First-principles data

Formula	Space group	Theory	Result
Mn5Ge3	I4/mcm	DFT-r2SCAN	orbital-resolved DOS at EF for Mn 3d (eV⁻¹ per Mn atom) 0.50; orbital-resolved DOS at EF for Ge 4s (eV⁻¹ per Ge atom) 0.014; orbital-resolved DOS at EF for Ge 4p (eV⁻¹ per Ge atom) 0.16
strontium zinc arsenide SrZn3As3	No. 176	r²SCAN+rVV10	orbital-resolved DOS at EF for Sr 4d (eV⁻¹ per Sr atom) 0.10; orbital-resolved DOS at EF for Zn 3d (eV⁻¹ per Zn atom) 0.032; orbital-resolved DOS at EF for As 4s (eV⁻¹ per As atom) 0.007; orbital-resolved DOS at EF for As 4p (eV⁻¹ per As atom) 0.74
barium lanthanum selenide BaLa5Se8	No. 82	r²SCAN+rVV10	orbital-resolved DOS at EF for Ba 5d (eV⁻¹ per Ba atom) 0.39; orbital-resolved DOS at EF for La 5d (eV⁻¹ per La atom) 1.13; orbital-resolved DOS at EF for La 4f (eV⁻¹ per La atom) 0.40; orbital-resolved DOS at EF for Se 4p (eV⁻¹ per Se atom) 0.068
CeNiGe2	Cmcm	DFT-r2SCAN	orbital-resolved DOS at EF for Ce 5d (eV⁻¹ per Ce atom) 0.51; orbital-resolved DOS at EF for Ce 4f (eV⁻¹ per Ce atom) 1.26; orbital-resolved DOS at EF for Ni 3d (eV⁻¹ per Ni atom) 0.47; orbital-resolved DOS at EF for Ge 4s (eV⁻¹ per Ge atom) 0.035; orbital-resolved DOS at EF for Ge 4p (eV⁻¹ per Ge atom) 0.23